First-principles data

Within GGA-PBEsol, Ag3CuCo2Sn2 [P-4m2] is found to have a cell volume V (8 atoms) of 122.2 Å³.

Within r²SCAN, SrCa3LaYHf8Cu3Te6 [I4/mmm] is found to have a volume of the unit cell (Z = 4) of 2397 Å³.

BiSb3Se3Te3 [Cm] was studied in LDA, where its volume of the unit cell (Z = 2) equals 576.8 Å³.

Within GGA-PBEsol, La3Pt2 [R-3] is found to have a unit cell volume (hexagonal axes, 45 atoms) of 1201 Å³ and a volume per atom of 26.68 Å³.

Within r²SCAN, La3Al2O7 [I4/mmm] is found to have a cell volume V (Z = 2) of 287.5 Å³.

Within r²SCAN, TaRh [Pnma] is found to have a unit-cell volume (Z = 4) of 127.4 Å³.

SrPb3S4 [Pm-3m] was studied in r²SCAN+rVV10, where its volume of the conventional unit cell (8 atoms) equals 211.6 Å³.

Within HSE, CaCd7O8 [P-6m2] is found to have a volume of the unit cell (16 atoms) of 247.0 Å³.